Computed values

bismuth indate (BiInO3) [No. 33]; HSE06 with spin-orbit coupling; difference between the minimum direct gap and the fundamental gap (HSE06+SOC): 0.12 eV